First-principles data

Formula	Symmetry	Theory	Remark	Total magnetic moment per formula unit [μB]
Mn2Cr3GaS8	R-3m	PBEsol	not the ground state	18.87